First-principles data

crystal  symmetry  functional  remark  formation energy per atom [eV/atom]
PdPt$_5$Sn$_2$  I4/mmm, tetragonal  optB88-vdW  -  -0.4
Au$_3$SnBi$_2$  Cmcm, orthorhombic  r2SCAN+rVV10  -  -0.1
La$_2$CCl  R-3m, rhombohedral  r2SCAN meta-GGA  -  -1.3
AgRhNpO6  P-31c  r2SCAN meta-GGA  -  -1.6
Ba3Sr4O7  R-3m  r2SCAN meta-GGA  -  -2.9
Ti$_3$Se$_2$  I4/mmm, tetragonal  LAK  doubtful: it includes the strain energy of another functional's geometry  -0.9
Ba$_2$Ag$_2$S$_2$Se  C2/m, monoclinic  r2SCAN meta-GGA  -  -1.4
Er3O3SeCl  R-3m  vdW-DF-cx  -  -3.3
Pt$_3$In$_4$  R-3m, rhombohedral  MACE-MPA-0 (machine-learned potential)  -  -0.5
La$_6$OsCl$_{10}$  P-1, triclinic  r2SCAN+rVV10  -  -2.3
YHf$_2$Au$_7$  P4/nmm, tetragonal  r2SCAN meta-GGA  -  -0.6
HfZrCo  Fddd, orthorhombic  r2SCAN meta-GGA  -  -0.2
Mg$_8$AuZn$_2$  Immm, orthorhombic  r2SCAN meta-GGA  -  -0.2
LaAu2Si2  I4/mmm  MACE-MPA-0 (machine-learned potential)  -  -0.7
ZrTi$_2$Ga$_4$  I4/mmm, tetragonal  AM05  -  -0.6
La$_3$Ru$_2$In$_3$  C2/m, monoclinic  r2SCAN meta-GGA  -  -0.5
YCu$_2$Si  I4/mmm, tetragonal  r2SCAN meta-GGA  -  -0.3
LiBi3S5  C2/m  r2SCAN+rVV10  -  -0.6
Pt2ZrS4Te2  P3m1  PET-OMat-S (machine-learned potential)  doubtful: it includes the strain energy of another functional's geometry  -0.6
BeHgCdO$_3$  Imm2, orthorhombic  DFT (PBEsol)  -  -1.2
Rb3RuH7  Fmm2  r2SCAN meta-GGA  -  -0.3
SrTmIO$_6$  P-31c, trigonal  r2SCAN meta-GGA  -  -2.1
Cr$_3$NiRh$_6$  P2$_1$/m, monoclinic  r2SCAN meta-GGA  -  -0.1
TiNbNi$_2$  Imma, orthorhombic  PET-OMat-S (machine-learned potential)  -  -0.3